First-principles data

Q: What does DFT-r2SCAN give for orthorhombic Y$_{2}$NiPd in Pmn2$_{1}$?
A: The nearest neighbours (Ni–Pd) is 2.71 Å, the nearest neighbours (Y–Pd) is 2.92 Å and the nearest neighbours (Y–Ni) is 2.93 Å.

Q: What does r2SCAN+rVV10 give for Y4SbTe3 in Cmmm?
A: The nearest neighbours (Y–Sb) is 3.01 Å and the nearest neighbours (Y–Te) is 3.08 Å.